First-principles data

formula & symmetry & case & method & result \\
\hline
Ga2La2Pt3 & Cmcm, #63 & - & r²SCAN & elastic constant (C44) 15.5 GPa; elastic constant (C55) 62.6 GPa; elastic constant (C66) 3.2 GPa \\
F8SiSn2 & C2/m, #12 & mobile electrons & r2SCAN+SOC & Seebeck coefficient at 300 K (doping 1e+18 per cm³) -673 μV/K; Seebeck coefficient at 300 K (doping 1e+19 per cm³) -475 μV/K; Seebeck coefficient at 300 K (doping 1e+20 per cm³) -279 μV/K; Seebeck coefficient at 300 K (doping 1e+21 per cm³) -96 μV/K \\
MgO6TaV2 & P1, #1 & - & r2SCAN+U & volume 11 Å³ per atom \\
CrPd6Sb & P4/mmm, #123 & - & r²SCAN & nearest neighbours (Cr–Pd) 2.77 Å; nearest neighbours (Pd–Pd) 2.77 Å; nearest neighbours (Pd–Sb) 2.81 Å \\